Compound, Symmetry, Method, Result
GaRhFeTi, F-43m, r2SCAN, nearest neighbours (Fe–Ga) 2.57 Å; nearest neighbours (Ti–Fe) 2.57 Å; nearest neighbours (Ti–Rh) 2.57 Å
Al5Pd2Hf, I4/mmm, r2SCAN, nearest neighbours (Pd–Al) 2.54 Å; nearest neighbours (Hf–Al) 2.88 Å
Ir3RhCa2P4, P-4m2, r2SCAN, nearest neighbours (Ir–P) 2.34 Å; nearest neighbours (Rh–P) 2.44 Å; nearest neighbours (Ca–P) 3.08 Å
Ag2IrMg2, I4/mmm, r2SCAN, nearest neighbours (Mg–Ir) 2.67 Å; nearest neighbours (Mg–Ag) 2.84 Å
Nb4GeC2P, P-6m2, r2SCAN, nearest neighbours (Nb–C) 2.21 Å; nearest neighbours (Nb–P) 2.57 Å; nearest neighbours (Nb–Ge) 2.71 Å
La2Pd4AgAs3, P-4m2, r2SCAN, nearest neighbours (Pd–As) 2.43 Å; nearest neighbours (Pd–Ag) 2.60 Å; nearest neighbours (La–As) 3.30 Å
LiAt·H2O, Pmma, r2SCAN+rVV10, nearest neighbours (O–H) 0.98 Å; nearest neighbours (Li–O) 2.05 Å; nearest neighbours (H–At) 2.75 Å
La3PTe2, Immm, r2SCAN+rVV10, nearest neighbours (La–P) 2.96 Å; nearest neighbours (La–Te) 3.18 Å
Ac2SiCl2, P-3m1, r2SCAN+rVV10, nearest neighbours (Ac–Cl) 3.07 Å; nearest neighbours (Ac–Si) 3.21 Å
RuPr2NaO6, P2_1/c, r2SCAN, nearest neighbours (Ru–O) 1.95 Å; nearest neighbours (Na–O) 2.24 Å; nearest neighbours (Pr–O) 2.37 Å
SnFeZnO4, P4_122, r2SCAN+U, nearest neighbours (Zn–O) 1.98 Å; nearest neighbours (Sn–O) 2.04 Å; nearest neighbours (Fe–O) 2.11 Å
Ba6Na2Si4O15, P2_1/c, r2SCAN, nearest neighbours (Si–O) 1.60 Å; nearest neighbours (Na–O) 2.30 Å; nearest neighbours (Ba–O) 2.55 Å
Y2NiCu3Ge4, P-4m2, r2SCAN, nearest neighbours (Cu–Ge) 2.36 Å; nearest neighbours (Ni–Ge) 2.40 Å; nearest neighbours (Y–Ge) 3.11 Å
PdRb2Br5, P4/mmm, r2SCAN+rVV10, nearest neighbours (Pd–Br) 2.49 Å; nearest neighbours (Rb–Br) 3.61 Å
Sr2Cu3O5, Cmmm, r2SCAN, nearest neighbours (Cu–O) 1.89 Å; nearest neighbours (Sr–O) 2.62 Å
FeBaP2O7, P2_1/c, r2SCAN+U, nearest neighbours (P–O) 1.51 Å; nearest neighbours (Fe–O) 2.00 Å; nearest neighbours (Ba–O) 2.65 Å
YGe2, Cm, r2SCAN, nearest neighbours (Ge–Ge) 2.53 Å; nearest neighbours (Y–Ge) 2.91 Å
AlMnCe3S7, P6_3, r2SCAN, nearest neighbours (Al–S) 2.22 Å; nearest neighbours (Mn–S) 2.54 Å; nearest neighbours (Ce–S) 2.85 Å
Rb3Ge2Br5Cl2, I4/mmm, r2SCAN+rVV10, nearest neighbours (Ge–Cl) 2.55 Å; nearest neighbours (Ge–Br) 2.72 Å; nearest neighbours (Rb–Cl) 3.20 Å; nearest neighbours (Rb–Br) 3.52 Å
Ru2TaSc, Fm-3m, r2SCAN, nearest neighbours (Sc–Ru) 2.74 Å; nearest neighbours (Ta–Ru) 2.74 Å
UB4O8, C2/c, r2SCAN+U, nearest neighbours (B–O) 1.44 Å; nearest neighbours (U–O) 2.32 Å
In3Sn3Bi, P-1, r2SCAN, nearest neighbours (In–Sn) 3.06 Å; nearest neighbours (Sn–Bi) 3.06 Å; nearest neighbours (In–In) 3.07 Å
SnPtHo, P-62m, r2SCAN, nearest neighbours (Pt–Sn) 2.78 Å; nearest neighbours (Ho–Pt) 3.02 Å
AcIClF, R3m, r2SCAN+rVV10, nearest neighbours (Ac–F) 2.53 Å; nearest neighbours (Ac–Cl) 3.05 Å; nearest neighbours (Ac–I) 3.43 Å